First-principles data

According to r²SCAN+rVV10, Bi2Te2Se (R-3m) has a monolayer electron affinity χ of 4.49 eV, a monolayer thickness t (top to bottom atomic plane) of 7.24 Å, a layer strain upon isolation from the bulk of -0.4 %, a centre-to-centre layer separation in the crystal of 10.31 Å and a shortest distance between atoms in adjacent layers of 3.98 Å.